Calculated properties

Formula  Symmetry  System  Method  Distance of the dopant's acceptor level from the nearer band edge [eV]
BaGe4O9  P321  Ga on Ge's site  derived from HSE06, and from the study of a defect (r2SCAN, against HSE06's band edges, with one trapped carrier's self-interaction removed)  1.63